crystal, space group, case, functional, remark, result
elemental silicon (Si), -, Se_Si-Se_Si associate, HSE06 hybrid DFT, -, transition level ε(+2/+1) measured from the VBM 0.76 eV; transition level ε(+2/+1) measured down from the CBM 0.38 eV; transition level ε(+1/0) measured from the VBM 1.00 eV; transition level ε(+1/0) measured down from the CBM 0.14 eV
amorphous Ti–O (33.3 at.% Ti and 66.7 at.% O), -, "Nb_Ti center, mean over sites", HSE06 hybrid DFT, this method failed its lab check; a learned potential made the glass; the carrier often lies away from the defect, transition level ε(+1/0) measured from the VBM 3.68 eV; transition level ε(+1/0) measured down from the CBM 0.56 eV; transition level ε(0/−1) measured from the VBM 3.49 eV; transition level ε(0/−1) measured down from the CBM 0.75 eV; transition level ε(+1/−1) measured from the VBM 3.59 eV; transition level ε(+1/−1) measured down from the CBM 0.65 eV
zinc-blende SiGe, F-43m, "B on Si's site next to a vacancy of Si, an ordered alloy", HSE06 hybrid DFT, B_Si–v_Si can rearrange into a lower defect, transition level ε(0/−1) measured from the VBM 0.39 eV; transition level ε(0/−1) measured down from the CBM 0.71 eV; transition level ε(−1/−2) measured from the VBM 0.83 eV; transition level ε(−1/−2) measured down from the CBM 0.26 eV
HfZrO4, Pc, "interstitial O next to interstitial O, an ordered alloy", r2SCAN meta-GGA, the host may rearrange around O_i–O_i(+4); O_i–O_i(+4) may not be converged, transition level ε(+4/+2) measured from the VBM -0.01 eV
ordered Sr0.5Ca0.5CO3, "Pmc21, No. 26", La_Ca center, DD-RSH-CAM, further charges may be stable, transition level ε(+1/−1) measured from the VBM 7.23 eV; transition level ε(+1/−1) measured down from the CBM 2.22 eV
α-bismuth trioxide, -, "Pb_Bi center, site 4e at 0.02 0.18 0.36", DD-RSH-CAM, -, transition level ε(+1/−1) measured from the VBM 1.32 eV; transition level ε(+1/−1) measured down from the CBM 2.57 eV
Y4Ga2O9, P21/c, interstitial O, HSE06 hybrid DFT, -, transition level ε(+3/+2) measured from the VBM 0.06 eV; transition level ε(+3/+2) measured down from the CBM 5.27 eV; transition level ε(+2/+1) measured from the VBM 0.23 eV; transition level ε(+2/+1) measured down from the CBM 5.11 eV; transition level ε(+1/0) measured from the VBM 0.82 eV; transition level ε(+1/0) measured down from the CBM 4.51 eV
ordered In0.25Ga1.75O3, "P-1, No. 2", "Mg_Ga center, site 2i at 0.28 0.04 0.04", r2SCAN with HSE06 band edges, further charges may be stable, transition level ε(0/−1) measured from the VBM 1.34 eV; transition level ε(0/−1) measured down from the CBM 2.60 eV
ZnBe2S3, Fdd2, Zn vacancy, r2SCAN with HSE06 band edges, further charges may be stable, transition level ε(+2/−1) measured from the VBM 0.61 eV; transition level ε(+2/−1) measured down from the CBM 3.49 eV; transition level ε(−1/−2) measured from the VBM 1.60 eV; transition level ε(−1/−2) measured down from the CBM 2.50 eV
monoclinic dibarium titanate, -, "La_Ba center, site 4e at 0.03 -0.0 0.3", HSE06 hybrid DFT, -, transition level ε(+1/0) measured from the VBM 5.09 eV; transition level ε(+1/0) measured down from the CBM 0.68 eV
3R-YCuO2, -, Zr_Y center, r2SCAN with HSE06 band edges, -, transition level ε(+1/−1) measured from the VBM 2.86 eV; transition level ε(+1/−1) measured down from the CBM 1.06 eV
4H-carborundum, "P63mc, No. 186", "Ca_C center, site 2b at 1/3 2/3 0.44", DD-RSH-CAM, -, transition level ε(+4/+3) measured from the VBM 0.59 eV; transition level ε(+4/+3) measured down from the CBM 2.77 eV; transition level ε(+3/+2) measured from the VBM 1.14 eV; transition level ε(+3/+2) measured down from the CBM 2.22 eV; transition level ε(0/−2) measured from the VBM 2.93 eV; transition level ε(0/−2) measured down from the CBM 0.43 eV
AgBi3O2(PO4)2, "P1, No. 1", "N_O center, site 1a at 0.21 0.51 0.73", r2SCAN with HSE06 band edges, further charges may be stable, transition level ε(0/−1) measured from the VBM 1.22 eV; transition level ε(0/−1) measured down from the CBM 2.51 eV
Ca5Ga6O14, Cmc21, interstitial H, r2SCAN with HSE06 band edges, -, transition level ε(+1/−1) measured from the VBM 4.05 eV; transition level ε(+1/−1) measured down from the CBM 0.86 eV
indium gallium zinc oxide (InGaZnO4), "P2/m, No. 10", "Al_Zn-F_i associate, an ordered alloy", PBE0, the host may rearrange around Al_Zn–F_i(+1), transition level ε(+1/0) measured from the VBM 0.87 eV
CdZnSe2, R3m, Se on Cd's site, HSE06 hybrid DFT, further charges may be stable, transition level ε(+2/+1) measured from the VBM 0.25 eV; transition level ε(+2/+1) measured down from the CBM 1.47 eV; transition level ε(+1/0) measured from the VBM 0.47 eV; transition level ε(+1/0) measured down from the CBM 1.26 eV; transition level ε(0/−2) measured from the VBM 1.59 eV; transition level ε(0/−2) measured down from the CBM 0.14 eV
YSc5N6, "C2/m, No. 12", "O_N center, site 4i at 0.26 0 0.74", r2SCAN with HSE06 band edges, "further charges may be stable; Its formation energy is below zero at every Fermi level, so either the crystal takes up this defect in bulk, or a competing phase that would limit it isn't listed", transition level ε(+1/0) measured from the VBM 0.95 eV; transition level ε(+1/0) measured down from the CBM 0.00 eV
KBi2CuS4, "Cmc21, No. 36", Fe_Cu center, r2SCAN with HSE06 band edges, further charges may be stable, transition level ε(+2/+1) measured from the VBM 0.87 eV; transition level ε(+2/+1) measured down from the CBM 0.63 eV; transition level ε(+1/0) measured from the VBM 1.47 eV; transition level ε(+1/0) measured down from the CBM 0.03 eV
Cu2HgSiS4, Pmn21, Al on Si's site, HSE06 hybrid DFT, -, transition level ε(0/−1) measured from the VBM 0.07 eV; transition level ε(0/−1) measured down from the CBM 1.57 eV
potassium hydride (KH), "Fm-3m, No. 225", Li_i center, HSE06 hybrid DFT, -, transition level ε(+1/0) measured from the VBM 4.36 eV; transition level ε(+1/0) measured down from the CBM 0.14 eV
Y3Cu3Sb4, I-43d, interstitial H, DD-RSH-CAM, -, transition level ε(+1/0) measured from the VBM 0.42 eV; transition level ε(+1/0) measured down from the CBM 0.00 eV
RhSbAs, "P21/c, No. 14", Te_As center, r2SCAN with HSE06 band edges, further charges may be stable, transition level ε(+1/0) measured from the VBM 0.58 eV; transition level ε(+1/0) measured down from the CBM 0.01 eV
ZnZrNb2O8, "P2, No. 3", V_Zr center, r2SCAN with HSE06 band edges, further charges may be stable, transition level ε(+2/0) measured from the VBM 0.95 eV; transition level ε(+2/0) measured down from the CBM 3.91 eV; transition level ε(0/−4) measured from the VBM 1.73 eV; transition level ε(0/−4) measured down from the CBM 3.13 eV
Ta2O3(TeO3)2, P21/c, interstitial Ta, HSE06 hybrid DFT, -, transition level ε(0/−1) measured from the VBM 3.39 eV; transition level ε(0/−1) measured down from the CBM 1.28 eV
Ga2GeSe, "I-42d, No. 122", H_i center, DD-RSH-CAM, -, transition level ε(+1/−1) measured from the VBM 1.06 eV; transition level ε(+1/−1) measured down from the CBM 0.28 eV
Sn5W8O22, "P63/m, No. 176", "S_O center, site 2a at 0 0 0.25", HSE06 hybrid DFT, -, transition level ε(+2/0) measured from the VBM 0.27 eV; transition level ε(+2/0) measured down from the CBM 2.09 eV
rhombohedral alite (C3S), -, "N_O center, site 9b at 0.12 0.88 0.46", HSE06 hybrid DFT, "The perfect crystal gains by a distortion that a defect or a carrier set off in another calculation, so it is probably unstable at 0 K, and these numbers are for the undistorted form", transition level ε(+2/+1) measured from the VBM 1.01 eV; transition level ε(+2/+1) measured down from the CBM 3.81 eV; transition level ε(+1/0) measured from the VBM 1.47 eV; transition level ε(+1/0) measured down from the CBM 3.35 eV; transition level ε(0/−1) measured from the VBM 1.65 eV; transition level ε(0/−1) measured down from the CBM 3.17 eV
beta-La2WO6, P212121, "La vacancy, site 4a at 0.24 0.05 0.17", HSE06 hybrid DFT, further charges may be stable, transition level ε(+3/+2) measured from the VBM 0.94 eV; transition level ε(+3/+2) measured down from the CBM 3.81 eV; transition level ε(+2/+1) measured from the VBM 0.98 eV; transition level ε(+2/+1) measured down from the CBM 3.77 eV; transition level ε(+1/0) measured from the VBM 1.57 eV; transition level ε(+1/0) measured down from the CBM 3.17 eV
rubidium dihydrogen phosphite (RbH2PO3), "P21/c, No. 14", "V_O center, site 4e at 0.33 0.13 0.76", DD-RSH-CAM, -, transition level ε(+2/0) measured from the VBM 5.21 eV; transition level ε(+2/0) measured down from the CBM 5.99 eV
calcium dioxide (CaO2), "C2/c, No. 15", N_O center, r2SCAN with HSE06 band edges, -, transition level ε(+1/0) measured from the VBM 1.32 eV; transition level ε(+1/0) measured down from the CBM 3.99 eV; transition level ε(0/−1) measured from the VBM 2.98 eV; transition level ε(0/−1) measured down from the CBM 2.33 eV
Mg2HfO4, "C2/m, No. 12", Mn_Hf center, HSE06 hybrid DFT, -, transition level ε(0/−1) measured from the VBM 2.11 eV; transition level ε(0/−1) measured down from the CBM 3.38 eV; transition level ε(−1/−2) measured from the VBM 3.69 eV; transition level ε(−1/−2) measured down from the CBM 1.79 eV
SiAs4Se8, F-43m, Al on Si's site, HSE06 hybrid DFT, -, transition level ε(0/−1) measured from the VBM 0.01 eV; transition level ε(0/−1) measured down from the CBM 1.02 eV